compound  symmetry  theory  remark  result
Bi2SeS2  Immm  HSE06 with spin–orbit coupling  -  undoped conductivity over relaxation time (300 K) 0.00077 ×10¹⁸ per Ω m s; undoped conductivity over relaxation time (600 K) 0.12 ×10¹⁸ per Ω m s; undoped conductivity over relaxation time (900 K) 0.87 ×10¹⁸ per Ω m s
ZnSnAsP  I212121  r2SCAN with spin–orbit coupling  The undoped crystal's own electrons and holes change the coefficient by 10 μV/K or more up to 10¹⁸ per cm³ at 900 K, and the second set's often at heavier doping and lower temperature too. Those values hang on the gap, and on giving electrons and holes the same relaxation time. r2SCAN usually makes a gap too narrow. HSE06 gives these bands a gap of 1.13 eV  undoped conductivity over relaxation time (a, 600 K) 0.0033 ×10¹⁸ per Ω m s; undoped conductivity over relaxation time (a, 900 K) 0.061 ×10¹⁸ per Ω m s; undoped conductivity over relaxation time (b, 600 K) 0.0033 ×10¹⁸ per Ω m s; undoped conductivity over relaxation time (b, 900 K) 0.061 ×10¹⁸ per Ω m s; undoped conductivity over relaxation time (c, 600 K) 0.0031 ×10¹⁸ per Ω m s; undoped conductivity over relaxation time (c, 900 K) 0.056 ×10¹⁸ per Ω m s
Cu2InGaS4  I-4, No. 82  r2SCAN with spin–orbit coupling  The undoped crystal's own electrons and holes change the coefficient by 10 μV/K or more up to 10¹⁹ per cm³ at 900 K, and the second set's often at heavier doping and lower temperature too. Those values hang on the gap, and on giving electrons and holes the same relaxation time. r2SCAN usually makes a gap too narrow. HSE06 gives these bands a gap of 1.67 eV  undoped conductivity over relaxation time (a, 600 K) 0.0030 ×10¹⁸ per Ω m s; undoped conductivity over relaxation time (a, 900 K) 0.072 ×10¹⁸ per Ω m s; undoped conductivity over relaxation time (c, 600 K) 0.0029 ×10¹⁸ per Ω m s; undoped conductivity over relaxation time (c, 900 K) 0.070 ×10¹⁸ per Ω m s